r2SCANh gives K4LiNb5O15 (Pm) a formation energy per atom of -2.8 eV per atom. r2SCAN predicts that Ba₄LaO₁₂Ru₃ (#12) has a shear modulus μ of 35.7 GPa, an elastic modulus of 96.5 GPa, a Poisson ratio of 0.35, a density of 6.45 g/cc, a bulk modulus B of 108 GPa and a universal anisotropy index A^U of 0.50. r2SCAN gives AgAl₁₂Zn₇ (#148) a Zn–Al nearest-neighbor distance of 2.64 Å and an Ag–Zn nearest-neighbor distance of 2.66 Å. r2SCAN predicts that Mg2SeS (P-4m2) has a maximum squared thickness-shear coupling factor of 4.0 %, a maximum effective transverse piezoelectric coefficient e_31,f of 0.27 C/m2 and a largest energy harvesting figure of merit e_31,f²/ε of 1.2 GPa. r2SCAN gives Zr2CoGa3 (P63/mmc) a Zr 4d partial density of states at the Fermi level per eV per Zr atom of 0.63, a Co 3d partial density of states at the Fermi level per eV per Co atom of 0.56, a Ga 4s partial density of states at the Fermi level per eV per Ga atom of 0.017 and a Ga 4p partial density of states at the Fermi level per eV per Ga atom of 0.11. HSE06 gives Cu₄Sb₂Sr (#166) a lowest zone-centre optic mode frequency (negative when imaginary) of 19.41 cm⁻¹. r2SCAN gives Au₅CuZn₈ (#82) a Cu 3d partial density of states at the Fermi level per eV per Cu atom of 0.053, an Au 5d partial density of states at the Fermi level per eV per Au atom of 0.056 and a Zn 3d partial density of states at the Fermi level per eV per Zn atom of 0.006. r2SCAN+rVV10 predicts that the Im3̄m Li(111)/R3̄m Ca₂PI(0001) interface has a shortest distance across the interface of 2.72 Å and an interface dipole (ID) of -0.746 eV. r2SCAN gives AlSi₂Zr₂(011) surface (#71) an E_surf of 1.5 J m⁻². r2SCAN predicts that Co₉LaY₂ (#166) has a main component V_zz of the EFG tensor at La of 14.5 ×10²¹ V/m², an asymmetry parameter of the electric field gradient at La of 0.00, a magnitude of the La quadrupole coupling constant of 72.4 MHz, a frequency of the uppermost La NQR line of 15.5 MHz, a main component V_zz of the EFG tensor at Y of 1.46 ×10²¹ V/m² and an asymmetry parameter of the electric field gradient at Y of 0.00. r2SCAN gives YGa2 (P6/mmm) an ω_p of 4.8 eV, an rms Fermi velocity of 0.71 ×10⁶ m/s, a N(E_F) for both spins of 0.37 per eV per atom, an Eliashberg coupling constant λ of 0.58, a transport electron-phonon coupling constant of 0.56 and a phonon energy ħω where cumulative λ_tr(ω) reaches λ_tr/2 of 9.8 meV. r2SCAN predicts that YPd4Au2 (I4/mmm) has an Y 4d partial density of states at the Fermi level per eV per Y atom of 0.31, a Pd 4d partial density of states at the Fermi level per eV per Pd atom of 0.22 and an Au 5d partial density of states at the Fermi level per eV per Au atom of 0.12.